Hg₁₂Cd₁₁BeO₂₄ (C2/m, no. 12); r²SCANh; magnetic moment: 0.00 μB per formula unit
Sn₂O (C222, no. 21); r²SCAN+rVV10; magnetic moment: 0.00 μB per formula unit
r-BS (R-3m, no. 166); rev-vdW-DF2; magnetic moment: 0.00 μB per formula unit
Li₄Ti₂V₃O₁₀ (P-1, no. 2); r²SCAN+U; magnetic moment: 0.00 μB per formula unit